Calculated properties

r2SCAN + spin-orbit coupling gives Sr2FeSbO6 (space group Fm-3m) a magnetocrystalline anisotropy energy of -0.16 meV per magnetic atom.